First-principles data

ordered CaHf0.5Zr0.5As2 [P2/m, monoclinic] by DFT (r2SCAN) -> ⟨q_Bader⟩(Ca) 1.41 e, ⟨q_Bader⟩(Hf) 1.89 e, ⟨q_Bader⟩(Zr) 1.84 e, ⟨q_Bader⟩(As) -1.64 e